| Crystal | Symmetry | Functional | Donor level depth EC − ED (hydrogenic model) [meV] | aB* of a hydrogen-like donor [Å] | Effective static dielectric constant seen by a point charge |
|---|---|---|---|---|---|
| Ca6SnO8 | Fm-3m | DFT-r2SCAN | 65.0 | 10.0 | 11.1 |